DFT results

Task: estimate the at 0 K, r2SCAN+rVV10 result for Sc₃TeI₇ [P3m1].
Answer: largest clamped electro-optic coefficient 0.92 pm/V, maximum clamped electro-optic figure of merit n³r 11.4 pm/V and clamped (n³r/ε)_max with ε along the field 1.33 pm/V